| crystal | symmetry | functional | result |
|---|---|---|---|
| LiNi4Zn8 | I4/mmm | DFT-r2SCAN | unit-cell volume (26 atoms) 348.7 Å³; volume per atom 13.41 Å³ |
| CuSiP2 | I-42d | r²SCAN+SOC | cell volume (Z = 4) 283.6 Å³; volume per atom 17.73 Å³ |
| Ni2SbTe2 | P6_3/mmc | r²SCAN+rVV10 | volume of the unit cell 208.3 Å³; number of atoms in the cell 10 |
| Al3Ni2Ru3Ti2 | C2/m | r²SCAN+rVV10 | conventional cell volume (Z = 2) 262.2 Å³; volume per atom 13.11 Å³ |
| AgCoAsCl | R3m | MACE-MPA-0 (machine-learned potential) | unit cell volume (hexagonal axes, Z = 3) 219.7 Å³ |
| Sr2CaGa2Ge2 | Immm | DFT-r2SCAN | unit cell volume (Z = 2) 370.4 Å³; volume per atom 26.46 Å³ |
| CuAu-ordered GaInSb2 | - | DFT-PBEsol | unit cell volume (4 atoms) 126.2 Å³ |
| Zn2AuCa2 | Immm | DFT-HSE06 | conventional cell volume (Z = 2) 233.0 Å³ |